Computed values

Within PBEsol, Fr2 I5 Na3 in C2/m is found to have a unit cell volume of 859.2 Å³ and a number of atoms in the cell of 20. Pt2 S3 Se2 Ta1 Te1 in Cm was studied in r²SCAN+D3(BJ)-ATM, where its unit cell volume (18 atoms) equals 388.9 Å³ and its volume per atom equals 21.61 Å³. Within r2SCAN, Li1 Pa1 S3 Tl1 in Cmcm is found to have a unit cell volume (Z = 4) of 604.6 Å³. Within GFN1-xTB (tight binding), Al1 As3 Ga2 in Pm is found to have a volume of the unit cell (12 atoms) of 278.0 Å³. Mn5 Ti3 V4 Zr4 in I4mm was studied in PBEsol, where its unit cell volume (Z = 2) equals 468.5 Å³. Within rigid-ion Morse (force field), Ba1 O4 Sn1 Sr1 in Cmc21 (remark: doubtful) is found to have a cell volume V (28 atoms) of 440.1 Å³. Ca1 O1 Sn1 Y2 in P4/mmm was studied in rSCAN, where its volume of the unit cell (Z = 1) equals 108.5 Å³. Within PBE+U, Co1 O4 Si1 Sr1 in Pnma is found to have a volume of the unit cell (28 atoms) of 383.9 Å³. Within MACE-MPA-0 (machine-learned potential), Mg4ZnCdO6 in C2/m is found to have a volume of the unit cell (Z = 2) of 250.1 Å³. cubic antiperovskite K3OI was studied in LDA, where its volume of the conventional unit cell (5 atoms) equals 135.7 Å³ and its volume per atom equals 27.14 Å³. Cd7Ag in Fm-3m was studied in PBEsol, where its unit cell volume (32 atoms) equals 644.1 Å³. Pb3ZnSeTe3 in Pm was studied in BEEF-vdW, where its cell volume (Z = 1) equals 299.1 Å³ and its volume per atom equals 37.39 Å³. Bi4 Li6 Lu1 Y1 in C2/m was studied in BLYP, where its unit-cell volume equals 568.7 Å³, its number of atoms in the cell equals 24 and its volume per atom equals 23.70 Å³. Within r2SCAN, Ba2 N5 Zr2 in P4/mmm is found to have a volume of the conventional unit cell of 159.0 Å³ and a number of formula units Z of 1. Within PBEsol, Ag1 Cu2 Sn1 in Fm-3m is found to have a unit cell volume (16 atoms) of 245.1 Å³. Al1 W1 in P4/nmm was studied in PBEsol, where its unit cell volume equals 60.88 Å³, its number of formula units Z equals 2 and its volume per atom equals 15.22 Å³.